With r2SCAN+rVV10, we obtain for orthorhombic ZrCa$_2$O$_4$ (Pbam, no. 55) a shear modulus of elasticity of 75 GPa and an elastic modulus (E) of 191 GPa.

With r2SCAN with HSE06 band edges, we obtain for $\mathrm{La_{i}}$ in triclinic W$_2$La$_2$O$_9$ (in the growth that favours it most) an energy of defect formation with the Fermi level at the gap centre of 0.93 eV.

Calculations on Na on Zn's site next to a vacancy of Zn in wurtzite ZnO (P63mc) with PBE0 (remark: a level of Na_Zn may be missing) yield a pair binding energy (($\mathrm{Na_{Zn}}$-$\mathrm{V_{Zn}}$)$^{2-}$ from $\mathrm{Na_{Zn}}^{-}$ + $\mathrm{V_{Zn}}^{-}$, > 0 is attractive) of -0.03 eV and a pair binding energy (($\mathrm{Na_{Zn}}$-$\mathrm{V_{Zn}}$)$^{3-}$ from $\mathrm{Na_{Zn}}^{-}$ + $\mathrm{V_{Zn}}^{2-}$, > 0 is attractive) of -0.77 eV.

With HSE06, we obtain for monoclinic silver tetrachloroaurate (C2/c, no. 15) a calculated minimum direct band gap of 1.72 eV.

Calculations on CsCuTiSe3 (P21/m) with r2SCAN+rVV10 yield a Cs 5p orbital occupancy per atom of 6.0, a DOS-weighted average of E − E$_{VBM}$ over occupied Cs 5p states of -9.21 eV, a Cu 3d orbital occupancy per atom of 9.7, a DOS-weighted average of E − E$_{VBM}$ over occupied Cu 3d states of -2.67 eV, a Ti 3d orbital occupancy per atom of 2.6 and a DOS-weighted average of E − E$_{VBM}$ over occupied Ti 3d states of -2.95 eV.

With HSE06, we obtain for rhombohedral GaScLi$_2$Br$_6$ (R3, no. 146) a calculated energy gap of 3.23 eV.

Calculations on monoclinic ordered GdInSe$_{2.5}$S$_{0.5}$ (Cm, no. 8) with HSE06+D3(BJ) yield a volume of 27.3 Å3/atom.

Calculations on S on O's site next to Sn on Ga's site in beta-Ga2O3 (C2/m) with HSE06 (remark: S_O–Sn_Ga(+5) may not be converged; S_O(+4) may not be converged; the host may rearrange around S_O(+4)) yield a pair binding energy (Fermi level at the host's own trapped hole's level, > 0 is attractive) of -1.81 eV.

Calculations on LiCr2TiSe6 (P-3m1) with r2SCAN+rVV10 yield a plasma frequency of 1.92 eV, a Fermi-surface rms average of v$_F$ of 3.05 ×10⁵ m/s, an electrical resistivity times electron MFP of 42.8 ×10⁻¹⁶ Ω m², a minimum unscreened plasma frequency of 0.34 eV, a maximum plasma frequency of 2.33 eV and an electrical resistivity times electron mean free path (ρ·λ) for transport along the best axis of 28.9 ×10⁻¹⁶ Ω m².

Calculations on triclinic C$_{28}$H$_{34}$N$_8$O$_4$Se$_2$ (P$\bar{1}$, no. 2) with r2SCAN+rVV10 shifted to the HSE06 gap yield an E$_{onset}$ (direct absorption, α = 1/μm) of 3.17 eV, a calculated absorption onset relative to the band gap of 0.04 eV, an E$_{onset}$ (direct absorption, α = 10/μm) of 3.21 eV, a direct optical absorption coefficient α at λ = 589 nm of 0.00 per μm and a photovoltaic efficiency limit of a 0.5 μm film from direct optical transitions of 2.7 %.

With r2SCAN+rVV10, we obtain for glassy Si$_{0.92}$Ca$_{0.08}$O$_{0.52}$N$_{0.93}$ (remark: a learned potential made the glass) a mass density of 2.840 g/cm3, an elastic modulus (E) of 166.646 GPa, a mean cation coordination number of 4.229, a mean bond length of 1.813 Å and an E$_{form}$ of -1.694 eV atom⁻¹.

Calculations on the PtTe$_2$ monolayer/1T-TaS$_2$ interface with r2SCAN+rVV10 yield an unrelaxed W$_{sep}$ of 0.328 J m⁻², an equilibrium interlayer distance d$_{eq}$ of 3.306 Å, a WF of the contact of 5.205 eV and a shift of the vacuum level caused by the 2D overlayer of -0.445 eV.

With MACE-MPA-0 (machine-learned potential), we obtain for tetragonal SnNb$_2$Ti (P4$_2$/mmc, no. 131) a ΔH$_f$ of -0.24 eV atom⁻¹.

Calculations on scheelite-type barium tungstate (I4$_1$/a, no. 88) (+3% biaxial strain in the (001) plane) with PET-OMat-S (machine-learned potential) yield a strain energy E$_s$ of 8.789 meV/atom and an average in-plane stress (tensile positive) of 2.482 GPa.

Calculations on rhombohedral MoBa$_3$O$_6$ (R$\bar{3}$, no. 148) with r²SCAN yield an energy offset between the first and second valence bands of 0.00 eV.

With r²SCAN, we obtain for rhombohedral AlAg$_2$CuY$_4$ (R$\bar{3}$m, no. 166) a main component V$_{zz}$ of the EFG tensor at Al of -0.60 ×10²¹ V/m², an Al quadrupolar asymmetry parameter η$_Q$ of 0.00, an unsigned quadrupole coupling constant (QCC) of Al of 2.14 MHz and a highest nuclear quadrupole resonance frequency of aluminum of 0.641 MHz.